First-principles data

[r2SCAN meta-GGA] orthorhombic AgCa3In [Cmcm, orthorhombic]: convex hull distance ΔE_hull = 60 meV/atom, atomisation energy per atom = 2.65 eV/atom, DOS at EF = 0.66 per eV per atom, Sommerfeld parameter γ from the bare DOS at EF = 7.80 mJ/(mol K²), volumetric mass density = 3.79 g cm⁻³
[r2SCAN meta-GGA] VNi2Rh5 [Fmm2]: convex hull distance ΔE_hull = 80 meV/atom, atomisation energy per atom = 5.29 eV/atom, DOS at EF = 0.94 per eV per atom, Sommerfeld parameter γ from the bare DOS at EF = 17.76 mJ/(mol K²), volumetric mass density = 10.88 g cm⁻³
[PBEsol+DMFT] tetragonal Al5Ir4Mn [P4/mmm, tetragonal], with the lattice vectors of MnCo4Al5: Sommerfeld coefficient γ = 21.15 mJ/(mol K²)
[PBEsol+DMFT] tetragonal HfNiSi [I4/mmm, tetragonal]: Sommerfeld coefficient γ = 5.811 mJ/(mol K²)
[r2SCAN+rVV10] BaSbF [P21/m]: convex hull distance ΔE_hull = 70 meV/atom, atomisation energy per atom = 4.46 eV/atom, DOS at EF = 0.09 per eV per atom, Sommerfeld parameter γ from the bare DOS at EF = 0.63 mJ/(mol K²), volumetric mass density = 5.35 g cm⁻³, formation energy with SOC = -2.494 eV/atom
[r2SCAN meta-GGA] Ti2Cu3 [Cmcm]: convex hull distance ΔE_hull = 23 meV/atom, atomisation energy per atom = 4.32 eV/atom, DOS at EF = 0.47 per eV per atom, Sommerfeld parameter γ from the bare DOS at EF = 5.60 mJ/(mol K²), volumetric mass density = 7.01 g cm⁻³
[r2SCAN meta-GGA] monoclinic MnPS [P2_1/c, monoclinic]: convex hull distance ΔE_hull = 248 meV/atom, atomisation energy per atom = 3.69 eV/atom, DOS at EF = 0.13 per eV per atom, Sommerfeld parameter γ from the bare DOS at EF = 0.96 mJ/(mol K²), volumetric mass density = 4.37 g cm⁻³
[PBEsol+DMFT] HfMoN [P4/nmm]: Sommerfeld coefficient γ = 2.613 mJ/(mol K²)
[r2SCAN meta-GGA] CaScZrIr2 [I-4m2]: convex hull distance ΔE_hull = 56 meV/atom, atomisation energy per atom = 5.99 eV/atom, DOS at EF = 0.49 per eV per atom, Sommerfeld parameter γ from the bare DOS at EF = 5.80 mJ/(mol K²), volumetric mass density = 8.48 g cm⁻³, formation energy with SOC = -0.766 eV/atom
[r2SCAN meta-GGA] MgCdO2 [Pmmn]: lowest ω_opt(Γ) (< 0 if imaginary) = 97.25 cm⁻¹, mean linear expansion coefficient α at 300 K = 11.81 ×10⁻⁶ K⁻¹, average Grüneisen parameter at 300 K = 1.830, constant-pressure heat capacity at 300 K = 84.12 J/(mol K), S_298.15 = 85.60 J/(mol K)
[r2SCAN meta-GGA] tetragonal Cr4Si7Ti4 [I4/mmm, tetragonal]: convex hull distance ΔE_hull = 82 meV/atom, atomisation energy per atom = 4.84 eV/atom, DOS at EF = 0.56 per eV per atom, Sommerfeld parameter γ from the bare DOS at EF = 19.7 mJ/(mol K²), volumetric mass density = 4.78 g cm⁻³
[r2SCAN meta-GGA] orthorhombic CaY2 [Cmcm, orthorhombic]: convex hull distance ΔE_hull = 65 meV/atom, atomisation energy per atom = 3.38 eV/atom, DOS at EF = 0.68 per eV per atom, Sommerfeld parameter γ from the bare DOS at EF = 4.83 mJ/(mol K²), volumetric mass density = 3.35 g cm⁻³
[first-order quasi-harmonic phonons in HSE06 (with r2SCAN's k-mesh correction)] tetragonal As4BeSn2Zn [I-42m, tetragonal]: coefficient of linear thermal expansion αL at 300 K, averaged over directions (HSE06 hybrid functional) = 6.3 ×10⁻⁶ K⁻¹, linear expansion coefficient α averaged over 300–1000 K with the HSE06 hybrid functional = 7.1 ×10⁻⁶ K⁻¹, Grüneisen γ (300 K, HSE06) = 0.78, isochoric temperature derivative of pressure at 300 K from the HSE06 hybrid functional = 1.22 MPa/K, HSE06 bulk modulus (Reuss average) at 300 K = 64.0 GPa, isobaric molar heat capacity at 300 K using the HSE06 hybrid functional = 182.4 J/(mol K)
[r2SCAN meta-GGA] hexagonal ScZn6Zr2 [P6/mmm, hexagonal]: convex hull distance ΔE_hull = 17 meV/atom, atomisation energy per atom = 3.06 eV/atom, DOS at EF = 0.56 per eV per atom, Sommerfeld parameter γ from the bare DOS at EF = 11.79 mJ/(mol K²), volumetric mass density = 6.71 g cm⁻³
[PBEsol+DMFT] tetragonal Bi2La2O2TiZn [P-4m2, tetragonal]: Sommerfeld coefficient γ = 16.840 mJ/(mol K²)
[r2SCAN meta-GGA] Ru6Al5P [Immm]: convex hull distance ΔE_hull = 0.0 meV/atom, atomisation energy per atom = 5.64 eV/atom, DOS at EF = 0.58 per eV per atom, Sommerfeld parameter γ from the bare DOS at EF = 16.6 mJ/(mol K²), volumetric mass density = 8.23 g cm⁻³
[DFT (PBEsol)] tetragonal AgAlO4Si [I-4, tetragonal]: lowest ω_opt(Γ) (< 0 if imaginary) = 69.18 cm⁻¹, ε∞ (isotropic average) = 3.138, mean linear expansion coefficient α at 300 K = 6.636 ×10⁻⁶ K⁻¹, average Grüneisen parameter at 300 K = 0.743, constant-pressure heat capacity at 300 K = 120.54 J/(mol K), S_298.15 = 138.25 J/(mol K)
[PET-MAD, harmonic, on a structure that the potential relaxed and DFT didn't] orthorhombic AsBMg4Se4 [Cmc2_1, orthorhombic]: upper-to-lower edge frequency ratio of the lowest phonon band gap (machine-learning potential, 1 if no gap) = 1.18, EZP (ML potential) = 39.9 meV/atom, vibrational entropy at 298 K from a machine-learning potential = 295 J/(mol K)
[r2SCAN meta-GGA] tetragonal Cu2LaSi2 [I4/mmm, tetragonal]: phonon entropy at 50 K = 12.5 J/(mol K), phonon entropy at 100 K = 47.5 J/(mol K), phonon entropy at 200 K = 109.0 J/(mol K), phonon entropy at 298 K = 153.0 J/(mol K), phonon entropy at 600 K = 236.0 J/(mol K), phonon entropy at 1000 K = 299.0 J/(mol K)
[PBEsol+DMFT] orthorhombic CrMoNi12Pt2 [Cmmm, orthorhombic], sheared by +4.5% between the [001] and [010] axes: Sommerfeld coefficient γ = 100.21 mJ/(mol K²)
[PBEsol+DMFT] cubic CoPt3 [Pm-3m, cubic], -0.75% uniaxial deformation along [110]: Sommerfeld coefficient γ = 87.20 mJ/(mol K²)
[PBEsol+DMFT] GdTiO3 [Pnma]: Sommerfeld coefficient γ = 23.105 mJ/(mol K²)
[DFT (PBEsol)] orthorhombic Al5As6Ga [Pmm2, orthorhombic]: lowest ω_opt(Γ) (< 0 if imaginary) = 60.96 cm⁻¹, mean linear expansion coefficient α at 300 K = 3.876 ×10⁻⁶ K⁻¹, average Grüneisen parameter at 300 K = 0.517, constant-pressure heat capacity at 300 K = 267.6 J/(mol K), S_298.15 = 347.4 J/(mol K)
[r2SCAN+rVV10] trigonal S8Ta5 [P312, trigonal]: convex hull distance ΔE_hull = 20 meV/atom, atomisation energy per atom = 6.34 eV/atom, DOS at EF = 0.25 per eV per atom, Sommerfeld parameter γ from the bare DOS at EF = 7.7 mJ/(mol K²), volumetric mass density = 8.17 g cm⁻³, formation energy with SOC = -1.233 eV/atom